DFT results

When Ga3AsTe2Se [Cm] is calculated with r2SCAN with spin–orbit coupling (remark: The undoped crystal's own electrons and holes change the coefficient by 10 μV/K or more up to 10¹⁸ per cm³ at 900 K, and the second set's often at heavier doping and lower temperature too. Those values hang on the gap, and on giving electrons and holes the same relaxation time. r2SCAN usually makes a gap too narrow. HSE06 gives these bands a gap of 1.31 eV), the intrinsic S at T = 600 K (DOS scattering model) is -685 μV K⁻¹ and the intrinsic S at T = 900 K (DOS scattering model) is -459 μV K⁻¹.

We ran r2SCAN with spin–orbit coupling on TiCoRuAl [F-43m] (remark: The undoped crystal's own electrons and holes change the coefficient by 10 μV/K or more up to 10¹⁹ per cm³ at 300 K, up to 10²⁰ at 600 K and up to 10²⁰ at 900 K, and the second set's often at heavier doping and lower temperature too. Those values hang on the gap, and on giving electrons and holes the same relaxation time. HSE06 gives these bands a gap of 0.80 eV) and found that its intrinsic S at T = 300 K (DOS scattering model) is 226 μV K⁻¹, its intrinsic S at T = 600 K (DOS scattering model) is 147 μV K⁻¹ and its intrinsic S at T = 900 K (DOS scattering model) is 117 μV K⁻¹.

We ran r2SCAN with spin–orbit coupling on Te2Se [R3m] (remark: The undoped crystal's own electrons and holes change the coefficient by 10 μV/K or more up to 10¹⁹ per cm³ at 600 K and up to 10²⁰ at 900 K, and the second set's often at heavier doping and lower temperature too. Those values, of which some even have their sign reversed, hang on the gap, and on giving electrons and holes the same relaxation time. r2SCAN usually makes a gap too narrow. HSE06 gives these bands a gap of 0.41 eV) and found that its intrinsic S at T = 300 K (DOS scattering model) is -521 μV K⁻¹, its intrinsic S at T = 600 K (DOS scattering model) is -255 μV K⁻¹ and its intrinsic S at T = 900 K (DOS scattering model) is -170 μV K⁻¹.

When Ba3Te2S [P-3m1] is calculated with r2SCAN with spin–orbit coupling, the intrinsic S at T = 900 K (DOS scattering model) is -397 μV K⁻¹.

When GeTe [Pnma] is calculated with r2SCAN with spin–orbit coupling (remark: The undoped crystal's own electrons and holes change the coefficient by 10 μV/K or more up to 10¹⁹ per cm³ at 600 K and up to 10²⁰ at 900 K, and the second set's often at heavier doping and lower temperature too. Those values, of which some even have their sign reversed, hang on the gap, and on giving electrons and holes the same relaxation time. r2SCAN usually makes a gap too narrow. HSE06 gives these bands a gap of 0.48 eV), the intrinsic S at T = 300 K (DOS scattering model) is 79 μV K⁻¹, the intrinsic S at T = 600 K (DOS scattering model) is -17 μV K⁻¹ and the intrinsic S at T = 900 K (DOS scattering model) is -56 μV K⁻¹.

We ran HSE06 with spin–orbit coupling on SrCd2Sb2 [P-3m1] and found that its intrinsic S at T = 300 K (DOS scattering model) is 109 μV K⁻¹, its intrinsic S at T = 600 K (DOS scattering model) is -117 μV K⁻¹ and its intrinsic S at T = 900 K (DOS scattering model) is -142 μV K⁻¹.

When CuC2NH2Br [P-1] is calculated with r2SCAN with spin–orbit coupling (remark: The undoped crystal's own electrons and holes change the coefficient by 10 μV/K or more up to 10¹⁹ per cm³ at 900 K, and the second set's often at heavier doping and lower temperature too. Those values hang on the gap, and on giving electrons and holes the same relaxation time. r2SCAN usually makes a gap too narrow. HSE06 gives these bands a gap of 2.04 eV), the intrinsic S at T = 600 K (DOS scattering model) is -392 μV K⁻¹ and the intrinsic S at T = 900 K (DOS scattering model) is -281 μV K⁻¹.

When YRhTe [F-43m] is calculated with HSE06 with spin–orbit coupling, the intrinsic S at T = 600 K (DOS scattering model) is 87 μV K⁻¹ and the intrinsic S at T = 900 K (DOS scattering model) is 168 μV K⁻¹.

We ran r2SCAN with spin–orbit coupling on ScNbIr2Sb2 [Pmn21] (remark: The undoped crystal's own electrons and holes change the coefficient by 10 μV/K or more up to 10¹⁸ per cm³ at 600 K and up to 10¹⁹ at 900 K, and the second set's often at heavier doping and lower temperature too. Those values, of which some even have their sign reversed, hang on the gap, and on giving electrons and holes the same relaxation time. HSE06 gives these bands a gap of 0.94 eV) and found that its intrinsic S at T = 300 K (DOS scattering model) is -218 μV K⁻¹, its intrinsic S at T = 600 K (DOS scattering model) is -79 μV K⁻¹ and its intrinsic S at T = 900 K (DOS scattering model) is -49 μV K⁻¹.

We ran r2SCAN with spin–orbit coupling on Ba3Co(CN)3 [P63/m] (remark: The undoped crystal's own electrons and holes change the coefficient by 10 μV/K or more up to 10¹⁸ per cm³ at 600 K and up to 10¹⁹ at 900 K, and the second set's often at heavier doping and lower temperature too. Those values hang on the gap, and on giving electrons and holes the same relaxation time. r2SCAN usually makes a gap too narrow. HSE06 gives these bands a gap of 1.18 eV) and found that its intrinsic S at T = 600 K (DOS scattering model) is -575 μV K⁻¹ and its intrinsic S at T = 900 K (DOS scattering model) is -350 μV K⁻¹.

When ordered Cd0.2Zn0.8O [I-4m2] is calculated with r2SCAN with spin–orbit coupling (remark: The undoped crystal's own electrons and holes change the coefficient by 10 μV/K or more up to 10¹⁸ per cm³ at 600 K and up to 10¹⁹ at 900 K, and the second set's often at heavier doping and lower temperature too. Those values, of which some even have their sign reversed, hang on the gap, and on giving electrons and holes the same relaxation time. r2SCAN usually makes a gap too narrow. HSE06 gives these bands a gap of 1.88 eV), the intrinsic S at T = 600 K (DOS scattering model) is -538 μV K⁻¹ and the intrinsic S at T = 900 K (DOS scattering model) is -339 μV K⁻¹.

We ran HSE06 with spin–orbit coupling on alpha-Ti3AlC2 and found that its intrinsic S at T = 600 K (DOS scattering model) is 12 μV K⁻¹ and its intrinsic S at T = 900 K (DOS scattering model) is 14 μV K⁻¹.

We ran HSE06 with spin–orbit coupling on AgBiS2 [R-3m] and found that its intrinsic S at T = 600 K (DOS scattering model) is -364 μV K⁻¹ and its intrinsic S at T = 900 K (DOS scattering model) is -244 μV K⁻¹.

We ran HSE06 with spin–orbit coupling on open-framework Si (Si24) and found that its intrinsic S at T = 600 K (DOS scattering model) is 513 μV K⁻¹ and its intrinsic S at T = 900 K (DOS scattering model) is 319 μV K⁻¹.

We ran r2SCAN with spin–orbit coupling on Ag2HgGeTe2S2 [Fmm2] (remark: The undoped crystal's own electrons and holes change the coefficient by 10 μV/K or more up to 10¹⁹ per cm³ at 300 K, up to 10²⁰ at 600 K and up to 10²⁰ at 900 K, and the second set's often at heavier doping and lower temperature too. Those values, of which some even have their sign reversed, hang on the overlap, and on giving electrons and holes the same relaxation time. r2SCAN can close a real gap. HSE06 gives these bands a gap of 0.43 eV) and found that its intrinsic S at T = 300 K (DOS scattering model) is -53 μV K⁻¹, its intrinsic S at T = 600 K (DOS scattering model) is -36 μV K⁻¹ and its intrinsic S at T = 900 K (DOS scattering model) is -33 μV K⁻¹.

We ran r2SCAN with spin–orbit coupling on Sr5Mo2N7 [P-1] (remark: The undoped crystal's own electrons and holes change the coefficient by 10 μV/K or more up to 10¹⁸ per cm³ at 900 K, and the second set's often at heavier doping and lower temperature too. Those values hang on the gap, and on giving electrons and holes the same relaxation time. r2SCAN usually makes a gap too narrow. HSE06 gives these bands a gap of 2.09 eV; The holes are so heavy that they may hop rather than move in bands, which the calculation assumes) and found that its intrinsic S at T = 900 K (DOS scattering model) is -779 μV K⁻¹.

We ran r2SCAN with spin–orbit coupling on Ga5P3Se3 [Pmm2] (remark: The undoped crystal's own electrons and holes change the coefficient by 10 μV/K or more up to 10¹⁸ per cm³ at 900 K, and the second set's often at heavier doping and lower temperature too. Those values hang on the gap, and on giving electrons and holes the same relaxation time. r2SCAN usually makes a gap too narrow. HSE06 gives these bands a gap of 1.58 eV) and found that its intrinsic S at T = 600 K (DOS scattering model) is -865 μV K⁻¹ and its intrinsic S at T = 900 K (DOS scattering model) is -567 μV K⁻¹.

We ran r2SCAN with spin–orbit coupling on LiAlB14 [Imma] and found that its intrinsic S at T = 900 K (DOS scattering model) is -653 μV K⁻¹.

We ran r2SCAN with spin–orbit coupling on TiRhBi [F-43m] (remark: The undoped crystal's own electrons and holes change the coefficient by 10 μV/K or more up to 10¹⁹ per cm³ at 900 K, and the second set's often at heavier doping and lower temperature too. Those values hang on the gap, and on giving electrons and holes the same relaxation time) and found that its intrinsic S at T = 600 K (DOS scattering model) is 535 μV K⁻¹ and its intrinsic S at T = 900 K (DOS scattering model) is 429 μV K⁻¹.

We ran HSE06 with spin–orbit coupling on In6Se7 [P21/m] and found that its intrinsic S at T = 300 K (DOS scattering model) is -172 μV K⁻¹, its intrinsic S at T = 600 K (DOS scattering model) is -110 μV K⁻¹ and its intrinsic S at T = 900 K (DOS scattering model) is -75 μV K⁻¹.

We ran r2SCAN with spin–orbit coupling on Ag3TaTe2Se2 [Cmm2] and found that its intrinsic S at T = 900 K (DOS scattering model) is 736 μV K⁻¹.

We ran r2SCAN with spin–orbit coupling on Cu2Ga2Te3Se [C2] (remark: The undoped crystal's own electrons and holes change the coefficient by 10 μV/K or more up to 10¹⁹ per cm³ at 900 K, and the second set's often at heavier doping and lower temperature too. Those values hang on the gap, and on giving electrons and holes the same relaxation time. r2SCAN usually makes a gap too narrow. HSE06 gives these bands a gap of 1.19 eV) and found that its intrinsic S at T = 300 K (DOS scattering model) is -976 μV K⁻¹, its intrinsic S at T = 600 K (DOS scattering model) is -484 μV K⁻¹ and its intrinsic S at T = 900 K (DOS scattering model) is -320 μV K⁻¹.

We ran r2SCAN with spin–orbit coupling on AgBiO2 [P21/m] and found that its intrinsic S at T = 900 K (DOS scattering model) is -796 μV K⁻¹.

We ran HSE06 with spin–orbit coupling on ZnSiP [C2/m] and found that its intrinsic S at T = 300 K (DOS scattering model) is -85 μV K⁻¹, its intrinsic S at T = 600 K (DOS scattering model) is -97 μV K⁻¹ and its intrinsic S at T = 900 K (DOS scattering model) is -74 μV K⁻¹.